Simulation summary

HfTaNi6 in P-6m2 by MACE-MPA-0 (machine-learned potential) -> cell volume 100.9 Å³, number of formula units Z 1
Hf8Mo in I4/mmm by PBEsol -> cell volume 371.8 Å³, number of formula units Z 2
PtAu in P4/mmm by LDA -> cell volume 31.40 Å³, number of atoms in the cell 2
Li2O in Pnma by PET-MAD-S 1.6 (machine-learned potential) -> cell volume (12 atoms) 90.81 Å³
Ag2AlGaCl2Br6 in P1 by PET-OMat-S (machine-learned potential) -> cell volume (12 atoms) 429.8 Å³
RbLiZnO2 in I-4m2 by LDA -> cell volume (10 atoms) 131.7 Å³
WMo2N3 in P-62m by r²SCAN -> cell volume 60.72 Å³, number of atoms in the cell 6
MnFe2Si in Fm-3m by PBEsol -> cell volume (16 atoms) 168.2 Å³, volume per atom 10.51 Å³
NaAlTe2 in I4/mcm by vdW-DF-C09 -> cell volume (16 atoms) 452.6 Å³
SiP2 in Pnma by r²SCAN+rVV10 -> cell volume (Z = 4) 196.4 Å³, volume per atom 16.37 Å³
Pb2Mg2SeTe3 in Pmmm by MACE-MPA-0 (machine-learned potential) -> cell volume 241.0 Å³, number of formula units Z 1
KInSe2 in I-4m2 by PBEsol -> cell volume (Z = 2) 229.8 Å³
Ga7N2P4As in R3m by r²SCAN+D3(BJ)-ATM -> cell volume (hexagonal axes, Z = 3) 747.3 Å³
MgNi2Al in Fm-3m by vdW-DF-cx -> cell volume 202.0 Å³, number of formula units Z 4
Ca2BiNbO6 in Amm2 by r²SCAN -> cell volume (20 atoms) 420.2 Å³
Al2NP in P3m1 by vdW-DF2 -> cell volume 65.12 Å³, number of formula units Z 1
CuAu-ordered InGaP2 by PBEsol -> cell volume 90.52 Å³, number of atoms in the cell 4, volume per atom 22.63 Å³
LaMgAlS4 in Ama2 by r²SCAN -> cell volume (Z = 4) 641.5 Å³
HgZnPt2F12 in P-1 by PET-MAD-S 1.6 (machine-learned potential) -> cell volume 209.6 Å³, number of formula units Z 1
TiSi2 in Fm-3m by PBE -> cell volume (12 atoms) 210.8 Å³, volume per atom 17.57 Å³
RuMg in P-6m2 by PET-MAD-S 1.6 (machine-learned potential) -> cell volume 30.07 Å³, number of atoms in the cell 2
SrSiAs2 in I-42d by r²SCAN -> cell volume (Z = 4) 407.8 Å³
B2S3 in Cm by r²SCAN -> cell volume (30 atoms) 769.8 Å³, volume per atom 25.66 Å³
Ba2SrHf3O9 in Cmmm by MACE-MPA-0+D3(BJ) (machine-learned potential) -> cell volume (Z = 2) 432.4 Å³
Cu2GaAlSe4 in P-42c by r²SCAN -> cell volume 347.0 Å³, number of formula units Z 2
glaserite-type K3Na(SeO4)2 by r²SCAN+rVV10 -> cell volume 214.8 Å³, number of atoms in the cell 14
C22H13F in P21 by r²SCAN+rVV10 -> cell volume 666.0 Å³, number of atoms in the cell 72
ZnBe2Pt2S5 in Imm2 by HSEsol -> cell volume (Z = 2) 334.6 Å³
Os2HgZn4Ga in R-3m by PBE -> cell volume (hexagonal axes, 24 atoms) 362.2 Å³
CsRbBi2S4 in C2 by r²SCAN -> cell volume 577.8 Å³, number of formula units Z 2, volume per atom 36.11 Å³
ScRhGe in P-62m by r²SCAN -> cell volume 147.5 Å³, number of atoms in the cell 9, volume per atom 16.39 Å³
TiNbMo3 in R3m by PBEsol -> cell volume (hexagonal axes, 15 atoms) 235.6 Å³